Computed values

| Crystal | Symmetry | Method | Wire-grid extinction ratio at 248 nm [dB] | Wire-grid transmittance at 248 nm [%] |
|---|---|---|---|---|
| InGaN2 | I-42d | Meep, on r2SCAN with the gap of HSE06 | 12.8 | 64 |